Computed values

We ran r2SCAN meta-GGA on Co6GaGe in P-6m2 and found that its net magnetic moment is 9.6 μB/formula unit.

When RbIn₃O₅ in No. 62 is calculated with r2SCAN meta-GGA, the net magnetic moment is 0.00 μB/formula unit.

We ran r2SCAN meta-GGA on K₃PtH₆ in No. 65 and found that its net magnetic moment is 0.00 μB/formula unit.

When HoCo₂Si₂ in No. 139 is calculated with PBEsol+U+SOC (remark: other calculations of this phase find no net moment), the net magnetic moment is 3.97 μB/formula unit.

We ran r2SCAN meta-GGA on CaNb2Ga4 in I4/mmm and found that its net magnetic moment is 0.00 μB/formula unit.

When Mg₂CdTe₃ in No. 36 is calculated with r2SCAN meta-GGA, the net magnetic moment is 0.00 μB/formula unit.

We ran r2SCAN+U on RbNpO3 in Pm-3m and found that its net magnetic moment is 0.00 μB/formula unit.

We ran r2SCAN meta-GGA on Mn₃P in No. 82 and found that its net magnetic moment is 0.00 μB/formula unit.

We ran r2SCAN meta-GGA on LiHoW₂O₈ in No. 13 (remark: 4f moments left out) and found that its net magnetic moment is 0.00 μB/formula unit.

We ran HSE06 hybrid DFT on Fe₄IrCoSi₂ in No. 115 and found that its net magnetic moment is 12.0 μB/formula unit.

We ran r2SCAN meta-GGA on Y₃IrO₆ in No. 148 and found that its net magnetic moment is 0.00 μB/formula unit.

We ran r2SCAN meta-GGA on Ba4ScWReO12 in R3m and found that its net magnetic moment is 0.00 μB/formula unit.

When VWSi₂ in No. 107 is calculated with r2SCAN meta-GGA, the net magnetic moment is 0.00 μB/formula unit.

We ran r2SCAN meta-GGA on Sc₂MgTiO in No. 123 and found that its net magnetic moment is 0.00 μB/formula unit.

When FePt2Ni in P3m1 is calculated with LAK (remark: another spin order may be lower), the net magnetic moment is 4.35 μB/formula unit.

We ran r2SCAN+rVV10 on KYTe₂ in No. 166 and found that its net magnetic moment is 0.00 μB/formula unit.